DFT results

## Zn2Hg2CdS5 (space group Cm, monoclinic)
PBEsol results
cell volume (20 atoms): 452.8 Å³

## NiIr3Si8 (space group R-3m, rhombohedral)
PET-OMat-S (machine-learned potential) results
unit cell volume (hexagonal axes, 36 atoms): 542.9 Å³